AgAuSe3Te in No. 11, N_Se, Wyck. 2e, frac. coords 0.4 0.25 0.35, defect's lowest-energy growth limit / r2SCAN+rVV10 with HSE06 band edges / E_form (EF at midgap): 3.44 eV